Task: estimate the r²SCAN+rVV10 result for 3R graphite (C) (uniaxially strained by -1% along [112̄0]).
Answer: lattice constant c 10.02 angstrom, ρ 2.307 g cm⁻³, average nearest-neighbour interatomic distance 1.409 angstrom, minimum distance from C to its nearest neighbors 1.409 angstrom, longest center-to-vertex distance in the C coordination polyhedron 1.417 angstrom and average lateral strain 0.038 %
Experiment gives unstrained C (fcc) a density of 3.515 g/cm³. Experiment gives unstrained C (graphite, rhombohedral (β), R-3m) a = 2.46, c = 10.1 Å.